First-principles data

Task: estimate the r²SCAN+rVV10 result for Hf4Pt4AlInSb2 in #82.
Answer: unit cell volume 496.8 Å³, number of formula units Z 2 and volume per atom 20.70 Å³

Q: What does r2SCAN meta-GGA give for GaAl4Sb5 in #44?
A: The unit cell volume is 587.0 Å³ and the number of formula units Z is 2.

Task: estimate the PET-OMat-S (machine-learned potential) result for Cd4SSe2Te in #115.
Answer: unit cell volume (8 atoms) 243.3 Å³

Q: What does vdW-DF3-opt2 give for BaCrO4 in #62?
A: The unit cell volume (Z = 4) is 364.3 Å³.

Task: estimate the AM05 result for BaV2O6·H2O in #19.
Answer: unit cell volume (Z = 4) 671.5 Å³ and volume per atom 13.99 Å³

Q: What does SevenNet-l3i5 (machine-learned potential) give for AgCuPtSn in #216?
A: The unit cell volume (Z = 4) is 268.0 Å³.

Q: What does r2SCAN meta-GGA give for ZrCoGa in P-62m?
A: The unit cell volume is 137.5 Å³, the number of formula units Z is 3 and the volume per atom is 15.28 Å³.

Q: What does GGA-PBE give for SmPd5Al in #123?
A: The unit cell volume is 122.6 Å³, the number of atoms in the cell is 7 and the volume per atom is 17.51 Å³.

Q: What does r2SCAN meta-GGA give for Ac2CuGa in #225?
A: The unit cell volume is 464.3 Å³, the number of formula units Z is 4 and the volume per atom is 29.02 Å³.

Q: What does r²SCAN-L give for Ca6Pd5 in #12?
A: The unit cell volume is 565.0 Å³, the number of formula units Z is 2 and the volume per atom is 25.68 Å³.

Task: estimate the r2SCAN meta-GGA result for K3Ba3CrAs4 in #186.
Answer: unit cell volume (22 atoms) 748.0 Å³ and volume per atom 34.00 Å³

Q: What does r²SCAN+U+rVV10 give for Rb2FeI4 in #4?
A: The unit cell volume is 601.3 Å³ and the number of atoms in the cell is 14.

Task: estimate the LAK result for VGe in #198.
Answer: unit cell volume 116.6 Å³, number of formula units Z 4 and volume per atom 14.58 Å³

Task: estimate the r2SCAN meta-GGA result for TaHfVN3 in P-6.
Answer: unit cell volume 65.86 Å³, number of atoms in the cell 6 and volume per atom 10.98 Å³

Task: estimate the PET-OMat-S (machine-learned potential) result for SnS2 in Fd-3m.
Answer: unit cell volume (Z = 16) 1163 Å³

Q: What does r2SCAN meta-GGA give for Sr3ZnTaNbO9 in #156?
A: The unit cell volume is 194.9 Å³ and the number of atoms in the cell is 15.